First-principles data

| crystal | space group | theory | result |
|---|---|---|---|
| InN4Y3 | R-3m, no. 166 | DFT (r2SCAN) | unit cell volume (hexagonal axes) 338.8 Å³; number of formula units Z 3 |
| AgCu2Sc4Zn | R-3m, no. 166 | DFT (PBEsol) | unit cell volume (hexagonal axes, 24 atoms) 423.2 Å³ |
| germanium(IV) oxide | I41/amd, no. 141 | DFT (PBEsol) | unit cell volume 126.2 Å³; number of atoms in the cell 12 |
| AlAsGa2N2 | P3m1, no. 156 | DFT (PBE) | unit cell volume (Z = 1) 89.04 Å³ |
| IrMo3V4 | P4/mmm, no. 123 | SevenNet-0 (machine-learned potential) | unit cell volume (8 atoms) 114.6 Å³ |
| lead zirconate titanate 50/50 | P4mm, no. 99 | SevenNet-l3i5 (machine-learned potential) | unit cell volume (10 atoms) 143.8 Å³; volume per atom 14.38 Å³ |
| Cu2HgSSnTe3 | Cm, no. 8 | SG4 | unit cell volume 432.3 Å³; number of atoms in the cell 16 |
| CoCu4 | C2/m | EAM (force field) | unit cell volume 116.8 Å³; number of atoms in the cell 10; volume per atom 11.68 Å³ |
| Hf3Se5Te3Zr | P3m1, no. 156 | r²SCAN+rVV10 | unit cell volume 327.1 Å³; number of atoms in the cell 12 |
| AuGa | Pnma | MACE-MPA-0 (machine-learned potential) | unit cell volume (8 atoms) 149.1 Å³ |
| Al3CrSi2Zr3 | P-62m, no. 189 | DFT (r2SCAN) | unit cell volume 152.9 Å³; number of formula units Z 1; volume per atom 16.99 Å³ |
| Ba3Sc2Cu2O5Te2 | I4/mmm | HISS | unit cell volume 519.9 Å³; number of formula units Z 2; volume per atom 18.57 Å³ |